formula & symmetry & system & theory & remark & result & expt. \\
\hline
tetragonal MgRuPd₂ & P4/mmm & - & PET-OMat-S (machine-learned potential) & - & V/N 15.3 A^3/atom & - \\
orthorhombic Tb₃Pt₂Ga₉ & Immm & - & r2SCAN & - & orbital-resolved DOS at EF for Tb 5d (eV⁻¹ per Tb atom) 0.52; orbital-resolved DOS at EF for Pt 5d (eV⁻¹ per Pt atom) 0.17; orbital-resolved DOS at EF for Ga 4s (eV⁻¹ per Ga atom) 0.034; orbital-resolved DOS at EF for Ga 4p (eV⁻¹ per Ga atom) 0.16 & - \\
cubic Sc₂GeSe₄ & Fd3̄m & magnesium dopant on a scandium site, under the most favorable growth conditions for the defect & r2SCAN+rVV10 with HSE06 band edges & - & defect formation enthalpy with the Fermi energy at midgap -0.30 eV & - \\
monoclinic AgCu₂SnF₈ & C2/m & - & r2SCAN & - & Cu–F nearest-neighbor distance 1.92 Å; Sn–F nearest-neighbor distance 1.98 Å; Ag–F nearest-neighbor distance 2.27 Å & - \\
indium(III) antimonide-IV & Cmcm & - & Eliashberg theory (on r2SCAN's linear response, with PBEsol's spin-orbit correction) & - & electronic heat capacity coefficient calculated with r2SCAN, after any correction for spin-orbit interaction 3.54 mJ/(mol K²); anisotropic Eliashberg Tc with the r2SCAN functional (incl. SOC correction, if any) 4.0 K; dimensionless e-ph coupling constant 0.93; isotropic Eliashberg Tc 3.9 K; r2SCAN Fermi-surface spread of the superconducting gap Δk, including any spin-orbit correction 23 %; defect-free London length λL calculated with r2SCAN, including the spin-orbit correction if any 44 nm & InSb (like A5): superconducting temperature 4.8 K (quenched from 170 kbar into liquid nitrogen) \\
tetragonal CaZrCu₂ & P4/mmm & - & r2SCAN & - & optical dielectric constant (real part, 633 nm) -1.3; optical dielectric constant (imaginary part, 633 nm) 14 & - \\
tetragonal HoOs₂Si₂ & I4/mmm & - & r2SCAN & - & intensity reflection coefficient at 450 nm 36 %; intensity reflection coefficient at 550 nm 37 %; intensity reflection coefficient at 633 nm 40 %; intensity reflection coefficient at 650 nm 44 % & - \\
monoclinic CuHgInTe₃ & Cm & - & r2SCAN+rVV10 & - & Pugh's ductility index (B/G) 2.66; speed of sound (longitudinal) 3.29 km s⁻¹; shear wave velocity 1.65 km s⁻¹; Debye velocity 1.85 km s⁻¹; Debye temperature 174 K; theoretical minimum κL 0.37 W/(m K) & - \\
Ag7CuF12 & P-1 & - & r2SCAN+U & - & net magnetization 0.00 μB/atom & - \\
Zn2GaAl4 & R-3m & - & r2SCAN & - & electric field gradient (EFG) Vzz at zinc nuclei -1.64 ×10²¹ V/m²; EFG asymmetry parameter η at the Zn site 0.00; Zn NQCC (absolute value) 4.84 MHz; highest NQR transition frequency for Zn 1.45 MHz; electric field gradient (EFG) Vzz at gallium nuclei -2.09 ×10²¹ V/m²; EFG asymmetry parameter η at the Ga site 0.00 & - \\
rhombohedral scandium(III) iodate & R3̄ & - & r2SCAN+rVV10 & - & √⟨u_c²⟩ of Sc at 298 K 0.100 Å; root-mean-square displacement of scandium perpendicular to the c axis at 298 K 0.092 Å; √⟨u_c²⟩ of I at 298 K 0.111 Å; root-mean-square displacement of iodine perpendicular to the c axis at 298 K 0.096 Å; √⟨u_c²⟩ of O at 298 K 0.121 Å; root-mean-square displacement of oxygen perpendicular to the c axis at 298 K 0.124 Å & - \\
monoclinic RbLaMnWO₆ & P2₁ & - & r2SCAN+U & - & V/N 13.3 A^3/atom & - \\
orthorhombic CrFe₂Rh₃(010) surface & Cmmm & t_film = 11.2 Å & PBEsol & doubtful & E_surf 2.99 J m⁻² & - \\
orthorhombic RbOH·H₂O & Cmc2₁ & calcium dopant on a rubidium site & HSE06 & - & donor level (+1/0) below Ec 0.15 eV & - \\
CdAlAsSe & R3m & Al vacancy & r2SCAN+rVV10 with HSE06 band edges & further charges may be stable & donor level (+1/0) above Ev 0.89 eV; donor level (+1/0) below Ec 1.12 eV; triple acceptor level (-2/-3) above Ev 1.66 eV; triple acceptor level (-2/-3) below Ec 0.35 eV & - \\
GaB2N2As & P3m1 & - & LAK & - & DOS near EF (about ±0.4 eV) 0.137 states/eV per atom & - \\